Computed values

According to DFT (r2SCAN), NaTiVO5 [C2/c] has a mean Bader charge (Na) of 0.90 e, a mean Bader charge (Ti) of 2.39 e, a mean Bader charge (V) of 2.28 e and a mean Bader charge (O) of -1.11 e.
At the r²SCAN with HSE06 band edges level, a V_As center in nowackiite (Cu6Zn3As4S12) (site 9b at 0.16 0.12 1.0, in the growth that favours it most) shows a formation energy with Fermi level at valence band top (charge +1) of 1.97 eV, a formation energy with Fermi level at valence band top (charge -2) of 3.10 eV and a formation energy with Fermi level at valence band top (charge -3) of 4.68 eV.